First-principles data

Cd3SeC3 in P-6m2, hexagonal by DFT (LDA) -> cell volume V 108.4 Å³, number of atoms in the cell 7